Computed values

Formula; Symmetry; System; Method; r2SCAN Ziman electron-phonon resistivity at 77 K, SOC-corrected where applicable [μΩ cm]
Ta3Cu; P4/mmm, #123; spin-orbit: if heavy; the Boltzmann equation for a metal (r2SCAN, scaled by Ziman's formula, with PBEsol's spin-orbit correction); 7.48